DFT results

Task: estimate the HSE06, with r²SCAN's spin-orbit correction result for As2 Cs1 In1 Zn1 in C2/m, No. 12.
Answer: theoretical energy gap of the photodiode's absorbing layer 0.81 eV